compound & space group & method & formation energy [eV/atom] \\
\hline
TaNb$_2$C$_3$ & #12 & DFT-r2SCAN & -0.66 \\
YZr$_2$Ga$_4$ & #139 & DFT-r2SCAN & -0.62 \\
TlPbCuGeO$_4$ & #14 & r2SCAN+U & -1.30 \\
CrCoIr3 & P-1 & DFT-r2SCAN & -0.08 \\
Cs2MgPbS4 & I-42m & LDA+SOC & -0.99 \\
Sb2N4Se3S & Cm & r2SCAN+D3(BJ) & -0.11 \\
LiCu$_2$PSe$_4$ & #121 & DFT-r2SCAN & -0.44 \\
Y11Ga20AsO48 & P1 & r2SCANh & -2.74 \\
Cu2AuGe4 & C2/m & DFT-r2SCAN & 0.14 \\
Nb$_3$B$_4$ & #71 & DFT-r2SCAN & -0.84 \\
Sr$_2$TeSe & #166 & r2SCAN+rVV10 & -2.20 \\
Zr$_2$Pd$_2$In & #127 & DFT-r2SCAN & -0.72 \\